Calculated properties

We ran PET-MAD-S 1.6 (machine-learned potential) on potassium telluride (space group Fm-3m) and found that its unit cell volume (Z = 4) is 541.9 Å³.
We ran GGA-PBEsol on Ga3AlP3As (space group Pmm2) and found that its unit cell volume is 166.4 Å³ and its number of atoms in the cell is 8.
We ran GGA-PBEsol on Cd3Zn3S4Se2 (space group C2) and found that its volume of the unit cell is 548.3 Å³ and its number of formula units Z is 2.
We ran PW91 on erniggliite (Tl2As2SnS6) and found that its unit cell volume (Z = 1) is 294.6 Å³.
We ran rMS-RPBEl on SrAgAlGa5 (space group P4mm) and found that its conventional cell volume is 165.6 Å³ and its number of formula units Z is 1.
When Y2Sc2GaN5 (space group R3m) is calculated with MACE-MPA-0 (machine-learned potential), the volume of the unit cell (hexagonal axes, 30 atoms) is 372.2 Å³ and the volume per atom is 12.41 Å³.
When AlMo4S8 (space group F-43m) is calculated with r2SCAN meta-GGA, the unit cell volume is 937.6 Å³ and the number of formula units Z is 4.
We ran MACE-MPA-0 (machine-learned potential) on SrAu3Ga (space group I4mm) and found that its unit cell volume is 230.6 Å³ and its number of formula units Z is 2.
We ran HSE06 hybrid DFT on Fe4Si7Ge (space group Imm2) and found that its unit-cell volume is 346.3 Å³, its number of formula units Z is 2 and its volume per atom is 14.43 Å³.
When Pt4CuAl3 (space group Pmmm) is calculated with MACE-MPA-0 (machine-learned potential), the unit cell volume is 114.3 Å³ and the number of atoms in the cell is 8.
We ran r2SCAN meta-GGA on Co2GaGeSb (space group P3m1) and found that its cell volume (Z = 1) is 74.60 Å³.
When Mg3ZnGe8 (space group R-3m) is calculated with HSE06 hybrid DFT, the cell volume (hexagonal axes) is 746.6 Å³, the number of atoms in the cell is 36 and the volume per atom is 20.74 Å³.
When Ba2BrF3 (space group P-3m1) is calculated with r2SCAN meta-GGA, the cell volume (Z = 1) is 131.9 Å³.
We ran DFT-LDA on Ba2CdH6 (space group Fm-3m) and found that its unit cell volume is 501.3 Å³, its number of formula units Z is 4 and its volume per atom is 13.93 Å³.
We ran r2SCAN meta-GGA on LiPtRhO4 (space group P2/m) and found that its cell volume V (Z = 1) is 80.85 Å³.
When Sc5N4 (space group R-3m) is calculated with HSE06+D3(BJ), the unit cell volume (hexagonal axes, 27 atoms) is 333.8 Å³.
We ran GGA-PBE on Nb4BPTe2 (space group P-3m1) and found that its cell volume (Z = 1) is 144.9 Å³ and its volume per atom is 18.12 Å³.
We ran r2SCAN meta-GGA on YZnAsO (space group P4/nmm) and found that its unit-cell volume is 137.7 Å³ and its number of atoms in the cell is 8.
We ran r2SCAN meta-GGA on Cd3Zn7Al4Se15 (space group P1) and found that its unit cell volume is 714.6 Å³ and its number of formula units Z is 1.
When Sr2RhCu6Zn (space group C2/m) is calculated with r2SCAN meta-GGA, the cell volume is 370.8 Å³ and the number of formula units Z is 2.
We ran r²SCAN+rVV10 on LaY3P4 (space group C2/m) and found that its conventional cell volume (Z = 2) is 383.4 Å³.
When B2NAs (space group P-4m2) is calculated with GGA-PBEsol, the cell volume V (Z = 1) is 37.75 Å³.
We ran r²SCAN+U on CaMnTeO6 (space group P312) and found that its unit cell volume (Z = 1) is 111.7 Å³.
We ran r²SCAN+D3(BJ) on 2H-tin disulfide (space group P-3m1) and found that its volume of the unit cell (Z = 1) is 68.91 Å³ and its volume per atom is 22.97 Å³.